Calculated properties

rhombohedral Ca2YAg2Al7 (space group R-3m) by r2SCAN meta-GGA → bare intraband plasma frequency ħω_p 4.39 eV, smallest eigenvalue of the unscreened plasma frequency tensor 3.44 eV, energy of the lowest plasmon mode 13.08 eV, plasmonic figure of merit −ε′/ε″ at 633 nm 0.04, solar-weighted absorptance of an optically thick sample 38 %, T_vis of a 10 nm film 18 %
monoclinic Ba2Au6ZnBi (space group C2/m) by r2SCAN meta-GGA → bare intraband plasma frequency ħω_p 3.41 eV, smallest eigenvalue of the unscreened plasma frequency tensor 2.08 eV, energy of the lowest plasmon mode 8.77 eV, plasmonic figure of merit −ε′/ε″ at 633 nm 0.46, solar-weighted absorptance of an optically thick sample 40 %, T_vis of a 10 nm film 31 %
cubic ordered Ta0.5Nb0.5Mo (space group F-43m) by r2SCAN meta-GGA → bare intraband plasma frequency ħω_p 8.01 eV, energy of the lowest plasmon mode 11.31 eV, plasmonic figure of merit −ε′/ε″ at 633 nm 0.09, solar-weighted absorptance of an optically thick sample 32 %, T_vis of a 10 nm film 15 %, mean imaginary dielectric constant ε₂ due to interband transitions at wavelengths of 800 to 2500 nm 32
monoclinic HfZrNiP (space group P2_1/m) by r2SCAN meta-GGA → bare intraband plasma frequency ħω_p 3.00 eV, smallest eigenvalue of the unscreened plasma frequency tensor 1.87 eV, energy of the lowest plasmon mode 18.85 eV, solar-weighted absorptance of an optically thick sample 49 %, T_vis of a 10 nm film 33 %, spectral width of the hyperbolic regime 0.00 eV
trigonal Zn4Ga2Al3 (space group P3m1) by r2SCAN meta-GGA → bare intraband plasma frequency ħω_p 9.69 eV, smallest eigenvalue of the unscreened plasma frequency tensor 9.56 eV, energy of the lowest plasmon mode 13.92 eV, plasmonic figure of merit −ε′/ε″ at 633 nm 3.7, solar-weighted absorptance of an optically thick sample 7 %, T_vis of a 10 nm film 10 %
La2RhSi (space group Amm2) by r2SCAN meta-GGA → bare intraband plasma frequency ħω_p 2.96 eV, smallest eigenvalue of the unscreened plasma frequency tensor 2.14 eV, energy of the lowest plasmon mode 12.53 eV, solar-weighted absorptance of an optically thick sample 44 %, T_vis of a 10 nm film 23 %, spectral width of the hyperbolic regime 0.00 eV
hexagonal TbPtSn (space group P-62m) by r2SCAN meta-GGA → bare intraband plasma frequency ħω_p 2.88 eV, smallest eigenvalue of the unscreened plasma frequency tensor 2.25 eV, energy of the lowest plasmon mode 14.73 eV, solar-weighted absorptance of an optically thick sample 49 %, T_vis of a 10 nm film 24 %, spectral width of the hyperbolic regime 0.00 eV
trigonal K3Ag2PbCl9 (space group P-3m1) by r²SCAN+rVV10 → bare intraband plasma frequency ħω_p 1.81 eV, smallest eigenvalue of the unscreened plasma frequency tensor 1.56 eV, energy of the lowest plasmon mode 2.05 eV, width of the transparent window on the high-energy side of the plasmon 2.84 eV, plasmonic figure of merit −ε′/ε″ at 633 nm 0.25, solar-weighted absorptance of an optically thick sample 73 %
trigonal Hf4In2BN (space group P-3m1) by r2SCAN meta-GGA → bare intraband plasma frequency ħω_p 3.66 eV, smallest eigenvalue of the unscreened plasma frequency tensor 2.30 eV, energy of the lowest plasmon mode 14.61 eV, solar-weighted absorptance of an optically thick sample 46 %, T_vis of a 10 nm film 24 %, spectral width of the hyperbolic regime 0.00 eV
tetragonal VCoRhGe (space group I-4m2) by r2SCAN meta-GGA → bare intraband plasma frequency ħω_p 3.00 eV, smallest eigenvalue of the unscreened plasma frequency tensor 2.76 eV, energy of the lowest plasmon mode 17.30 eV, solar-weighted absorptance of an optically thick sample 42 %, T_vis of a 10 nm film 12 %, spectral width of the hyperbolic regime 0.00 eV
tetragonal Ti2Pd3Au (space group P4mm) by r2SCAN meta-GGA → bare intraband plasma frequency ħω_p 3.84 eV, smallest eigenvalue of the unscreened plasma frequency tensor 2.88 eV, energy of the lowest plasmon mode 10.83 eV, solar-weighted absorptance of an optically thick sample 48 %, T_vis of a 10 nm film 19 %, spectral width of the hyperbolic regime 0.00 eV
tetragonal VFe3Ni4 (space group I4/mmm) by r2SCAN meta-GGA → bare intraband plasma frequency ħω_p 4.68 eV, smallest eigenvalue of the unscreened plasma frequency tensor 3.62 eV, energy of the lowest plasmon mode 12.45 eV, plasmonic figure of merit −ε′/ε″ at 633 nm 0.17, solar-weighted absorptance of an optically thick sample 36 %, T_vis of a 10 nm film 12 %
rhombohedral ZrAg2Zn9 (space group R-3m) by r2SCAN meta-GGA → bare intraband plasma frequency ħω_p 2.96 eV, smallest eigenvalue of the unscreened plasma frequency tensor 2.78 eV, energy of the lowest plasmon mode 12.18 eV, solar-weighted absorptance of an optically thick sample 40 %, T_vis of a 10 nm film 18 %, spectral width of the hyperbolic regime 0.00 eV
monoclinic Ag2SbCl8 (space group C2/m) by r²SCAN+rVV10 → bare intraband plasma frequency ħω_p 1.44 eV, smallest eigenvalue of the unscreened plasma frequency tensor 0.08 eV, energy of the lowest plasmon mode 0.60 eV, threshold photon energy ħω_ib for interband absorption 0.60 eV, width of the transparent window on the high-energy side of the plasmon 0.00 eV, solar-weighted absorptance of an optically thick sample 77 %
tetragonal LiAc2Pt4Si3 (space group P-4m2) by r2SCAN meta-GGA → bare intraband plasma frequency ħω_p 3.86 eV, smallest eigenvalue of the unscreened plasma frequency tensor 2.64 eV, energy of the lowest plasmon mode 13.37 eV, plasmonic figure of merit −ε′/ε″ at 633 nm 0.10, solar-weighted absorptance of an optically thick sample 45 %, T_vis of a 10 nm film 38 %
monoclinic cobalt digermanide (CoGe2) (space group C2/m) by r2SCAN meta-GGA → bare intraband plasma frequency ħω_p 3.85 eV, smallest eigenvalue of the unscreened plasma frequency tensor 2.65 eV, energy of the lowest plasmon mode 19.43 eV, solar-weighted absorptance of an optically thick sample 47 %, T_vis of a 10 nm film 18 %, spectral width of the hyperbolic regime 0.00 eV
tetragonal ordered MgGa0.5Al0.5 (space group P4/mmm) by r2SCAN meta-GGA → bare intraband plasma frequency ħω_p 9.25 eV, smallest eigenvalue of the unscreened plasma frequency tensor 8.64 eV, energy of the lowest plasmon mode 13.35 eV, plasmonic figure of merit −ε′/ε″ at 633 nm 0.61, solar-weighted absorptance of an optically thick sample 19 %, T_vis of a 10 nm film 11 %
cubic TiW3 (space group Fm-3m) by r2SCAN meta-GGA → bare intraband plasma frequency ħω_p 7.43 eV, energy of the lowest plasmon mode 15.49 eV, solar-weighted absorptance of an optically thick sample 36 %, T_vis of a 10 nm film 20 %, mean imaginary dielectric constant ε₂ due to interband transitions at wavelengths of 800 to 2500 nm 27
orthorhombic WAlGe (space group F222) by r2SCAN meta-GGA → bare intraband plasma frequency ħω_p 3.34 eV, smallest eigenvalue of the unscreened plasma frequency tensor 3.10 eV, energy of the lowest plasmon mode 20.21 eV, solar-weighted absorptance of an optically thick sample 53 %, T_vis of a 10 nm film 20 %, spectral width of the hyperbolic regime 0.00 eV
cubic V3AlH3 (space group Pm-3n) by r2SCAN meta-GGA → bare intraband plasma frequency ħω_p 3.97 eV, energy of the lowest plasmon mode 19.96 eV, solar-weighted absorptance of an optically thick sample 41 %, T_vis of a 10 nm film 14 %, mean imaginary dielectric constant ε₂ due to interband transitions at wavelengths of 800 to 2500 nm 27
hexagonal NiGa2Al6 (space group P-62m) by r2SCAN meta-GGA → bare intraband plasma frequency ħω_p 6.63 eV, smallest eigenvalue of the unscreened plasma frequency tensor 5.32 eV, energy of the lowest plasmon mode 15.97 eV, plasmonic figure of merit −ε′/ε″ at 633 nm 0.41, solar-weighted absorptance of an optically thick sample 27 %, T_vis of a 10 nm film 8 %
monoclinic Y2Ru2Sn (space group C2/c) by r2SCAN meta-GGA → bare intraband plasma frequency ħω_p 2.09 eV, smallest eigenvalue of the unscreened plasma frequency tensor 1.75 eV, energy of the lowest plasmon mode 13.72 eV, solar-weighted absorptance of an optically thick sample 44 %, T_vis of a 10 nm film 20 %, spectral width of the hyperbolic regime 0.00 eV
tetragonal Hf2Pd9Te (space group P4/mmm) by r2SCAN meta-GGA → bare intraband plasma frequency ħω_p 3.25 eV, smallest eigenvalue of the unscreened plasma frequency tensor 1.96 eV, solar-weighted absorptance of an optically thick sample 46 %, T_vis of a 10 nm film 15 %, spectral width of the hyperbolic regime 0.03 eV, mean imaginary dielectric constant ε₂ due to interband transitions at wavelengths of 800 to 2500 nm 22
cubic SrBe13 (space group Fm-3c) by r2SCAN meta-GGA → bare intraband plasma frequency ħω_p 2.93 eV, energy of the lowest plasmon mode 16.04 eV, solar-weighted absorptance of an optically thick sample 45 %, T_vis of a 10 nm film 25 %, mean imaginary dielectric constant ε₂ due to interband transitions at wavelengths of 800 to 2500 nm 29
monoclinic CuRh2Se4 (space group C2/m) by r2SCAN meta-GGA → bare intraband plasma frequency ħω_p 3.12 eV, smallest eigenvalue of the unscreened plasma frequency tensor 2.65 eV, energy of the lowest plasmon mode 20.40 eV, solar-weighted absorptance of an optically thick sample 48 %, T_vis of a 10 nm film 22 %, spectral width of the hyperbolic regime 0.00 eV
Y6SnP2S3 (space group C2/m) by r2SCAN meta-GGA → bare intraband plasma frequency ħω_p 3.78 eV, smallest eigenvalue of the unscreened plasma frequency tensor 3.53 eV, energy of the lowest plasmon mode 16.58 eV, solar-weighted absorptance of an optically thick sample 60 %, T_vis of a 10 nm film 54 %, spectral width of the hyperbolic regime 0.00 eV
tetragonal RuZn4 (space group I4/m) by r2SCAN meta-GGA → bare intraband plasma frequency ħω_p 3.49 eV, smallest eigenvalue of the unscreened plasma frequency tensor 3.44 eV, energy of the lowest plasmon mode 15.32 eV, solar-weighted absorptance of an optically thick sample 45 %, T_vis of a 10 nm film 20 %, spectral width of the hyperbolic regime 0.00 eV
orthorhombic YMg5Ag2 (space group Immm) by r2SCAN meta-GGA → bare intraband plasma frequency ħω_p 5.38 eV, smallest eigenvalue of the unscreened plasma frequency tensor 5.14 eV, energy of the lowest plasmon mode 10.28 eV, plasmonic figure of merit −ε′/ε″ at 633 nm 0.72, solar-weighted absorptance of an optically thick sample 28 %, T_vis of a 10 nm film 25 %
orthorhombic TiCoPtCu (space group Pmmm) by r2SCAN meta-GGA → bare intraband plasma frequency ħω_p 2.73 eV, smallest eigenvalue of the unscreened plasma frequency tensor 2.66 eV, solar-weighted absorptance of an optically thick sample 37 %, T_vis of a 10 nm film 10 %, spectral width of the hyperbolic regime 0.00 eV, mean imaginary dielectric constant ε₂ due to interband transitions at wavelengths of 800 to 2500 nm 36
tetragonal W8Mo (space group I4/mmm) by r2SCAN meta-GGA → bare intraband plasma frequency ħω_p 7.31 eV, energy of the lowest plasmon mode 10.35 eV, solar-weighted absorptance of an optically thick sample 38 %, T_vis of a 10 nm film 17 %, spectral width of the hyperbolic regime 0.00 eV, mean imaginary dielectric constant ε₂ due to interband transitions at wavelengths of 800 to 2500 nm 21
ScTaB4 (space group P6/mmm) by r2SCAN meta-GGA → bare intraband plasma frequency ħω_p 4.55 eV, smallest eigenvalue of the unscreened plasma frequency tensor 3.78 eV, energy of the lowest plasmon mode 22.17 eV, solar-weighted absorptance of an optically thick sample 44 %, T_vis of a 10 nm film 21 %, spectral width of the hyperbolic regime 0.00 eV
monoclinic NbRh6Ir2 (space group C2/m) by r2SCAN meta-GGA → bare intraband plasma frequency ħω_p 4.59 eV, smallest eigenvalue of the unscreened plasma frequency tensor 4.02 eV, energy of the lowest plasmon mode 9.54 eV, plasmonic figure of merit −ε′/ε″ at 633 nm 0.58, solar-weighted absorptance of an optically thick sample 23 %, T_vis of a 10 nm film 10 %